| crystal | symmetry | method | upper limit of the phonon spectrum [1/cm] | highest long-wavelength LO phonon frequency ωLO [1/cm] | centroid of the phonon DOS [1/cm] | equivalent Debye temperature for the first phonon frequency moment [K] | maximum phonon gap width Δω_max [1/cm] | zero-point energy [meV atom⁻¹] |
|---|---|---|---|---|---|---|---|---|
| yttrium thiophosphate (YPS4) | I41/acd | r²SCAN | 602 | 602 | 255 | 489 | 123 | 47.4 |